Calculated properties

With r²SCANh, we obtain for MnO (manganese oxide) in #36 (remark: doubtful: it relaxed to a cell whose proportions differ from the given one's by over 8%) a magnetic moment of 0.00 μB/formula unit.

Calculations on Mn3GaB (manganese gallium boride) in #221 with DFT (r2SCAN) yield a magnetic moment of 9.63 μB/formula unit.

With DFT (r2SCAN), we obtain for Al2Se2S in #9 a magnetic moment of 0.00 μB/formula unit.

With DFT (r2SCAN), we obtain for Li3Zr12O8N8 in #166 a magnetic moment of 0.00 μB/formula unit.

Calculations on CsBeMnSe3 (cesium beryllium manganese selenide) in #63 with r²SCAN+rVV10 yield a magnetic moment of 4.00 μB/formula unit.

With PBEsol+SOC, we obtain for the V-Cu-Cd compound VCuCd2 in #123 (remark: not the ground state) a magnetic moment of 1.97 μB/formula unit.

Calculations on the Sr-Pd-Al compound Sr2Pd2Al in #71 with DFT (PBE) yield a magnetic moment of 0.00 μB/formula unit.

With r²SCAN+rVV10, we obtain for KTl2UCl8 in P2/m a magnetic moment of 1.00 μB/formula unit.

Calculations on cubic perovskite BaRuO3 in Pm-3m with DFT (r2SCAN) yield a magnetic moment of 2.19 μB/formula unit.

With r²SCAN+U+rVV10, we obtain for Ta2MoO7 in Pnna (remark: the magnetic order is undecided) a magnetic moment of 2.0 μB/formula unit.

With DFT (r2SCAN), we obtain for W3O8 (tungsten oxide) in #65 a magnetic moment of 0.00 μB/formula unit.

Calculations on Ra3SbO in Pm-3m with r²SCAN+rVV10 yield a magnetic moment of 0.00 μB/formula unit.

Calculations on SrTiInSi2 in Cmc21 with DFT (r2SCAN) yield a magnetic moment of 0.00 μB/formula unit.

With DFT (PBE), we obtain for K2TlRuF6 in Fm-3m (remark: another spin order may be lower) a magnetic moment of 1.0 μB/formula unit.

Calculations on KNaScInO4 in P21/m with DFT (r2SCAN) yield a magnetic moment of 0.00 μB/formula unit.

With PBE+U, we obtain for BaInCoO4 (barium indium cobalt oxide) in #19 a magnetic moment of 0.00 μB/formula unit.